First-principles data

Crystal & Symmetry & Functional & Calculated band gap [eV] \\
\hline
UCrAcO₆ & No. 163 & HSE06 hybrid DFT & 3.2 \\